Calculated properties

I4/mcm W5Si3(100) on Pna21 CdP2(010) by r2SCAN+rVV10 (remark: this method failed a lab check: work of separation) → W<sub>sep</sub> 2.08 J/m²